Computed values

| crystal | space group | method | conventional cell volume [Å³] | number of formula units Z |
|---|---|---|---|---|
| cadmium hexafluorozirconate (CdZrF6) | #225 | r²SCAN | 606.1 | 4 |